First-principles data

According to DFT (PBEsol), tetragonal GeN$_8$Si$_4$Zr (space group I$\bar{4}$) has a heat of formation of -0.9 eV atom⁻¹.

According to WC, Ba2ReH7 (space group Cm) (remark: doubtful: it includes the strain energy of another functional's geometry) has a heat of formation of -0.5 eV atom⁻¹.

At the r²SCAN+rVV10 level, trigonal As$_{12}$Ba$_5$K$_2$Mg$_4$Mn$_8$ (space group P$\bar{3}$m1) shows a heat of formation of -0.9 eV atom⁻¹.

According to DFT (r2SCAN), Mn4Co8Si2AsP (space group P4/mmm) has a heat of formation of -0.4 eV atom⁻¹.